DFT results

Task: estimate the r2SCAN result for Mg9Cu4 [I4/mmm].
Answer: unit cell volume (Z = 2) 465.4 Å³ and volume per atom 17.90 Å³

Task: estimate the r2SCAN result for CuZnBa [P-6m2].
Answer: unit cell volume 79.06 Å³ and number of formula units Z 1